[SevenNet-l3i5+D3(BJ) (machine-learned potential)] ordered CdSe0.25Te0.75 (P3m1): formation energy = -0.4 eV per atom
[HSE06] β-CaCr2O4 (001), top layer O, then CaO, from the bulk band edges: surface electron affinity = 1.8 eV
[r²SCAN] CoGa0.267Al0.733 (Pm-3m), random solid solution: mean sizes of spin moments in atomic spheres (Co) = 0.65 μB
[r²SCAN] SrHgIn2Ge (I4mm): lowest optical phonon at the zone centre (negative if imaginary) = 15.87 cm⁻¹
[r2SCAN+U] FeNbF6 (P-1): electron mass (at 19° from the normal to the bc plane) = 6.2 m_e, electron mass (at 45° from the normal to the ac plane) = 8.8 m_e, electron mass (at 39° from a) = 26 m_e
[GGA-PBEsol] Hf2ZrVZn2Ga2 (C222): bulk modulus = 128 GPa
[r²SCAN] GaNiPtSc (P-6m2): quadrupole coupling size (Ga) = 40.3 MHz, highest NQR line (Ga) = 20.2 MHz
[r²SCAN] Cu2MgSi4O12 (P-1): shear modulus = 58.6 GPa, Young's modulus = 146 GPa, Poisson ratio = 0.24, density = 3.65 g/cm³, hydrostatic bulk modulus = 79.6 GPa, universal anisotropy index = 2.4
[r²SCAN] Fe4TiV3 (P4/mmm): colour CIELAB (L*) = 74, colour CIELAB (a*) = 3, colour CIELAB (b*) = -4, colour CIELAB (C*) = 5
[r2SCAN+rVV10] Cs3I6In2Tl (C2/m): energy above hull = 63 meV/atom, cohesive energy = 2.69 eV/atom, density = 4.54 g/cm³, formation energy with spin-orbit coupling = -1.106 eV/atom
[r2SCAN shifted to the HSE06 gap] O6PbPdTe (P-31c): calculated onset above band gap = 0.39 eV, onset of direct absorption at 10 per μm = 2.74 eV, direct absorption at 589 nm = 0.00 per μm, efficiency of an ideal solar cell 0.5 μm thick by direct absorption = 7.9 %
[a dielectric-dependent hybrid + SOC] BiInO3/Bi0.5La0.5ScO3, pseudomorphic on BiInO3(001) (remark: this method failed a lab check: barrier for electrons): electron barrier from the first layer into the second = 0.256 eV
[r²SCAN] Ir2Al3 (Immm): density = 11.16 g/cm³, cohesive energy = 5.90 eV/atom, states at Fermi level = 0.233 per eV per atom
[r²SCAN] C4IrSc3 (Immm): elastic constant (C44) = 147 GPa, elastic constant (C55) = 119 GPa, elastic constant (C66) = 128 GPa
[r²SCAN] GeMgPt (F-43m): states at the Fermi level per eV per atom of its element (Pt 5d) = 0.30, states at the Fermi level per eV per atom of its element (Ge 4s) = 0.065, states at the Fermi level per eV per atom of its element (Ge 4p) = 0.70
[r2SCAN with HSE06 band edges] H13LiMg4Os2 (P63/mmc), Dy_Li defect (remark: further charges may be stable): unpaired electrons outside 4f shells (charge +2) = 0.00, unpaired electrons outside 4f shells (charge +1) = 1, unpaired electrons outside 4f shells (charge -1) = 1
[r²SCAN] Ag3AlGa2Se6 (I-4): thermal pressure at 300 K (a) = 1.2 MPa/K, thermal pressure at 300 K (b) = 1.2 MPa/K, thermal pressure at 300 K (c) = 0.81 MPa/K
[HSE06] wurtzite AlN, V_N–O_N pair (remark: O_N–v_N(+4) may not be converged): net spin moment (charge +4) = 0 μB
[r²SCAN] AlCaZn (Pnma): wavelength (dip in reflectance) = 410 nm, reflectance (dip in reflectance) = 53 %
[GGA-PBEsol] AlGaPSb (Pmc21): formation energy = -0.2 eV per atom
[r2SCAN+rVV10 with HSE06 band edges] AgCd2GaS4(100)/SnO2(110) interface: valence offset (film less substrate) = 2.10 eV, conduction offset (film less substrate) = 1.47 eV
[vdW-DF-C09] Cd2Se3TeZn2 (C2) (remark: doubtful: it includes the strain energy of another functional's geometry): formation energy = -0.5 eV per atom
[r²SCAN] BaCu2EuP2 (P-3m1): net magnetic moment = 1.2 μB per atom
[r²SCAN] P4RuSi4 (P1): bulk over shear modulus = 1.34, longitudinal sound speed = 8.33 km/s, transverse sound speed = 5.10 km/s, mean sound speed = 5.63 km/s, Debye temperature = 654 K, minimum lattice thermal conductivity = 1.6 W/(m K)